Calculated properties

Task: estimate the WC result for NiSi<sub>2</sub>P<sub>3</sub> [#44].
Answer: unit cell volume (12 atoms) 207.2 Å³

Q: What does GGA-PBEsol give for MnCo<sub>5</sub>Al<sub>6</sub> [#65]?
A: The volume of the conventional unit cell is 274.0 Å³ and the number of atoms in the cell is 24.

Q: What does GGA-PBEsol give for BaSrTi2O6 [P4/mmm]?
A: The volume of the unit cell is 121.8 Å³, the number of atoms in the cell is 10 and the volume per atom is 12.18 Å³.

Task: estimate the GFN1-xTB (tight binding) result for gamma-GeSi<sub>2</sub>N<sub>4</sub>.
Answer: volume of the unit cell 530.0 Å³ and number of formula units Z 8

Q: What does r2SCAN+rVV10 give for MgCdGe<sub>2</sub>AsP<sub>3</sub> [#1]?
A: The conventional cell volume is 181.2 Å³ and the number of formula units Z is 1.

Task: estimate the EAM (force field) result for Ta<sub>5</sub>Ni [#10].
Answer: volume of the conventional unit cell 101.1 Å³ and number of formula units Z 1

Q: What does SevenNet-l3i5 (machine-learned potential) give for TaCuGeSi [P4/nmm]?
A: The cell volume is 117.2 Å³ and the number of atoms in the cell is 8.

Task: estimate the LAK result for alpha-germanium selenide.
Answer: volume of the conventional unit cell 221.6 Å³ and number of atoms in the cell 8

Q: What does r2SCAN+D4 give for LaTe<sub>5</sub> [#63]?
A: The cell volume (Z = 4) is 919.7 Å³.

Q: What does r²SCAN give for Y<sub>12</sub>Co<sub>6</sub>Pb [#204]?
A: The unit cell volume is 924.9 Å³, the number of formula units Z is 2 and the volume per atom is 24.34 Å³.

Q: What does MACE-MPA-0 (machine-learned potential) give for YSc<sub>2</sub>In<sub>3</sub>N<sub>6</sub> [#8]?
A: The cell volume V is 308.2 Å³ and the number of formula units Z is 2.

Q: What does GGA-PBEsol give for Fe<sub>3</sub>CoB<sub>2</sub> [#42]?
A: The cell volume V is 205.2 Å³ and the number of atoms in the cell is 24.

Task: estimate the GGA-PBEsol result for HfGeSi<sub>2</sub>O<sub>8</sub> [#156].
Answer: unit cell volume 248.7 Å³ and number of formula units Z 1

Task: estimate the GGA-PBEsol result for Ba<sub>2</sub>Au<sub>2</sub>Ag<sub>2</sub>SnGe<sub>3</sub> [#5].
Answer: unit cell volume 460.6 Å³, number of formula units Z 2 and volume per atom 23.03 Å³

Q: What does r²SCAN give for V<sub>3</sub>Mo<sub>3</sub>Si<sub>2</sub> [#25]?
A: The cell volume V (8 atoms) is 109.4 Å³.

Task: estimate the r²SCAN result for TiAl<sub>3</sub>C<sub>3</sub> [#194].
Answer: unit cell volume 152.8 Å³ and number of atoms in the cell 14

Task: estimate the r²SCAN result for PbRh<sub>4</sub>O<sub>8</sub> [#166].
Answer: unit-cell volume (hexagonal axes) 560.8 Å³ and number of formula units Z 3

Task: estimate the r2SCAN+rVV10 result for K<sub>8</sub>PaO<sub>6</sub> [#148].
Answer: volume of the conventional unit cell (hexagonal axes) 1184 Å³, number of atoms in the cell 45 and volume per atom 26.32 Å³

Q: What does PW91 give for GaAl<sub>4</sub>P<sub>5</sub> [#119]?
A: The unit-cell volume is 418.1 Å³, the number of formula units Z is 2 and the volume per atom is 20.90 Å³.

Task: estimate the GGA-PBEsol result for Al<sub>3</sub>InP<sub>4</sub> [#215].
Answer: unit cell volume (8 atoms) 172.5 Å³ and volume per atom 21.57 Å³

Q: What does GGA-PBE give for cubic SrHfO3 [Pm-3m]?
A: The volume of the conventional unit cell is 71.79 Å³ and the number of formula units Z is 1.

Q: What does r²SCAN give for GeSi<sub>5</sub> [#156]?
A: The unit cell volume is 123.2 Å³, the number of atoms in the cell is 6 and the volume per atom is 20.54 Å³.

Task: estimate the r2SCAN+rVV10 result for Ge2WO7 [C2221].
Answer: volume of the unit cell 398.0 Å³ and number of atoms in the cell 40

Q: What does r2SCAN+rVV10 give for Sr2ZnAl [R3m]?
A: The volume of the unit cell (hexagonal axes) is 422.2 Å³, the number of atoms in the cell is 12 and the volume per atom is 35.18 Å³.